DFT results

Within r2SCAN, RbFeZnP2 (I-4m2) is found to have a volume of the conventional unit cell of 219.4 Å³ and a number of atoms in the cell of 10.
Within PBEsol, Li₂BiAsO₆ (P4/m, tetragonal) is found to have a unit cell volume of 110.9 Å³ and a number of formula units Z of 1.
Within r2SCAN+rVV10, KGeSe₃ (P-1, triclinic) is found to have a unit-cell volume (Z = 2) of 289.1 Å³.
Sr₆Ag₂S (P2₁/c, monoclinic) was studied in r2SCAN, where its cell volume (18 atoms) equals 701.6 Å³.
SrSnO₃ (P4/mbm, tetragonal) was studied in PBEsol, where its unit cell volume equals 133.0 Å³ and its number of formula units Z equals 2.
BaMnS₂ (P4/nmm, tetragonal) was studied in r2SCAN+rVV10, where its cell volume V equals 195.7 Å³ and its number of formula units Z equals 2.
NbIr₃ (Pm-3m, cubic) was studied in optB88-vdW, where its unit cell volume equals 60.49 Å³ and its number of formula units Z equals 1.
Within r2SCAN, Cu₃PSe₂S₂ (Pmn2₁, orthorhombic) is found to have a conventional cell volume (Z = 2) of 298.4 Å³.